Task: estimate the r2SCAN+rVV10 result for orthorhombic Cu₃NiS₅ [Cmcm, no. 63].
Answer: cell volume 594.7 Å³, number of atoms in the cell 36 and volume per atom 16.52 Å³

Q: What does PBEsol+D3(BJ) give for zincite (ZnO)?
A: The cell volume (Z = 2) is 46.36 Å³.

Task: estimate the HISS result for rhombohedral Ti₂GaN [R3̄m, no. 166].
Answer: cell volume (hexagonal axes, Z = 3) 151.6 Å³

Q: What does r2SCAN+rVV10 give for orthorhombic Ag₁₃Cu₄Te₃I₁₅ [Pmm2, no. 25]?
A: The cell volume (35 atoms) is 1115 Å³.

Task: estimate the r2SCAN meta-GGA result for triclinic Hg₂MoO₄·H₂O [P1, no. 1].
Answer: cell volume (10 atoms) 172.3 Å³

Task: estimate the HSE06 hybrid DFT result for orthorhombic MgSb₂ [Immm, no. 71].
Answer: cell volume 310.2 Å³, number of formula units Z 4 and volume per atom 25.85 Å³

Task: estimate the r2SCAN meta-GGA result for tetragonal LiBe₄H₃(BH₄)₆ [P4₂, no. 77].
Answer: cell volume 822.3 Å³ and number of atoms in the cell 76

Task: estimate the DFT (PBEsol) result for trigonal Al₂NP [P3m1, no. 156].
Answer: cell volume 59.77 Å³, number of atoms in the cell 4 and volume per atom 14.94 Å³

Task: estimate the r2SCAN+rVV10 result for tetragonal LaIn₂Bi [P4/mmm, no. 123].
Answer: cell volume 112.6 Å³ and number of formula units Z 1

Task: estimate the DFT (PBEsol) result for Y4Co4Ga [C2/m].
Answer: cell volume (Z = 2) 329.3 Å³

Q: What does MACE-MPA-0 (machine-learned potential) give for tetragonal SiNi₆Al [P4/mmm, no. 123]?
A: The cell volume (Z = 1) is 88.31 Å³ and the volume per atom is 11.04 Å³.

Q: What does AM05 give for orthorhombic Al₂Se₃ [Imm2, no. 44]?
A: The cell volume is 254.7 Å³ and the number of atoms in the cell is 10.

Q: What does r2SCAN meta-GGA give for triclinic Gd₂Ge₂O₇ [P1, no. 1]?
A: The cell volume (22 atoms) is 287.3 Å³ and the volume per atom is 13.06 Å³.

Q: What does r2SCAN meta-GGA give for CaAg2Zn3 [P6/mmm]?
A: The cell volume (Z = 1) is 110.5 Å³.

Q: What does r2SCAN meta-GGA give for orthorhombic Ta₅Sn [Cmmm, no. 65]?
A: The cell volume is 222.0 Å³ and the number of atoms in the cell is 12.

Task: estimate the r2SCAN meta-GGA result for tetragonal LiAgZnBr₄ [I4̄, no. 82].
Answer: cell volume (Z = 2) 398.8 Å³

Q: What does HSE06 hybrid DFT give for orthorhombic Mn₂Al₂SiGe [Imma, no. 74] (remark: doubtful)?
A: The cell volume is 381.2 Å³, the number of formula units Z is 4 and the volume per atom is 15.88 Å³.

Task: estimate the r2SCAN meta-GGA result for tetragonal CeRhSi₃ [I4mm, no. 107].
Answer: cell volume 174.9 Å³, number of atoms in the cell 10 and volume per atom 17.49 Å³

Q: What does PBE+U give for LiCrGe2O6 [P21/c]?
A: The cell volume (40 atoms) is 451.6 Å³ and the volume per atom is 11.29 Å³.

Q: What does HSE06 hybrid DFT give for tetragonal Tl₂MgBr₂Cl₂ [I4/mmm, no. 139]?
A: The cell volume is 421.8 Å³ and the number of formula units Z is 2.

Q: What does r2SCAN+rVV10 give for monoclinic InSbO₂F₄ [P2/c, no. 13]?
A: The cell volume (32 atoms) is 409.0 Å³ and the volume per atom is 12.78 Å³.

Q: What does HSE06 hybrid DFT give for TaBiO5 [P4/n]?
A: The cell volume (Z = 2) is 195.7 Å³.

Task: estimate the MACE-MPA-0 (machine-learned potential) result for orthorhombic Sr₂Cu₃O₅ [Cmmm, no. 65].
Answer: cell volume (Z = 2) 271.8 Å³

Q: What does r2SCAN meta-GGA give for hexagonal TiO₂ [P6₂22, no. 180]?
A: The cell volume (Z = 3) is 178.1 Å³.